TaMoC2 (P-6m2) | DFT-LDA | heat of formation: -0.3 eV per atom
NaTiON (Pmmn), non-spin-polarized | DFT (r2SCAN) | heat of formation: -2.1 eV per atom
LaAlGe (P4/nmm) | DFT (r2SCAN) | heat of formation: -0.5 eV per atom
K2MgF4 (I4/mmm) | DFT (r2SCAN) | heat of formation: -3.4 eV per atom
VSi3 (I4/mmm) | DFT-LDA | heat of formation: 0.0 eV per atom
KAgH2 (I-42d) | hybrid DFT (HSE06) | heat of formation: -0.1 eV per atom
LiBi(CO3)2 (Pmn21) | DFT (r2SCAN) | heat of formation: -1.5 eV per atom
MgFeMoO4 (Imma) | r2SCAN+U | heat of formation: -2.2 eV per atom
ZrSCl (Cmcm) | r2SCAN+rVV10 | heat of formation: -2.0 eV per atom
TiOsB (Cmcm) | DFT (PBE) | heat of formation: -0.6 eV per atom
Rb2ThH6 (P-62m) | DFT (r2SCAN) | heat of formation: -0.4 eV per atom
BaAg2Tl (P63/mmc) | DFT (r2SCAN) | heat of formation: -0.2 eV per atom